DFT results

Task: estimate the DFT-r2SCAN result for sigma-phase tungsten (spin-restricted).
Answer: ΔE_f 0.21 eV per atom